Calculated properties

| Crystal | Symmetry | Functional | Real part of the dielectric function at 633 nm | ε″(633 nm) |
|---|---|---|---|---|
| pyrite-type RhSe2 | Pa-3 | r²SCAN | 12 | 6.0 |
| Th4LaSe5 | C2/m | r²SCAN+rVV10 | -8.2 | 4.8 |
| AlBa2Sb2 | Ibam | r²SCAN+rVV10 | 8.8 | 5.8 |
| Zn3Cu2La3 | Cmcm | r²SCAN | -8.4 | 19 |
| Au2LaSrGe2 | Imm2 | r²SCAN | -4.6 | 11 |
| Hf2MgSc3 | P4/mmm | r²SCAN | -2.7 | 18 |
| HgAsP | P-1 | r²SCAN+rVV10 | 9.1 | 12 |
| BiSnCa2N | P4/mmm | r²SCAN | -1.8 | 16 |
| CaAg4In8 | I4/mmm | r²SCAN | -24 | 24 |
| Ni9NbGe2 | P4/mmm | r²SCAN | -6.8 | 28 |
| Ga6La | P4/nbm | r²SCAN | -3.6 | 35 |
| Lu4PdGa12 | Im-3m | r²SCAN | -6.5 | 27 |
| ZnAu5Cu2 | I4/mmm | r²SCAN | -11 | 5.6 |
| SnZn4Ag3Ba2 | P-4m2 | r²SCAN | -13 | 20 |
| Al4Ag4Ca3 | I-43m | r²SCAN | -6.2 | 24 |
| Al6NiLa | P4/mmm | r²SCAN | 2.3 | 24 |
| Zn2Pd4ZrMg | P4/mmm | r²SCAN | -1.5 | 12 |
| CuPtFe2 | P4/mmm | r²SCAN | -9.3 | 23 |
| InSc4GeC2 | P-6m2 | r²SCAN | -3.1 | 14 |
| NiIr4 | I4/m | r²SCAN | -27 | 45 |
| HfSc7 | Fm-3m | r²SCAN | -4.8 | 13 |
| ZnAu8Ti2 | C2/m | r²SCAN | 4.4 | 21 |
| ScTi2InC | P4/mmm | r²SCAN | 14 | 18 |
| NbTaLaGe2 | I-4m2 | r²SCAN | 5.5 | 24 |
| Ba3Ta2N5F2 | I4/mmm | r²SCAN | 7.5 | 1.4 |
| Au2NiLa5 | Pbam | r²SCAN | -10 | 19 |
| AlIrPa | P-62m | r²SCAN | 7.6 | 23 |
| RhNi4 | I4/m | r²SCAN | -16 | 27 |
| Mo3Nb2Ta2 | R-3m | r²SCAN | -4.4 | 27 |
| WSc3C3 | Cmcm | r²SCAN | 6.2 | 13 |
| HfPd2Ge | Cmcm | r²SCAN | 4.2 | 20 |
| Zn7PtLa2 | P-4m2 | r²SCAN | -9.4 | 14 |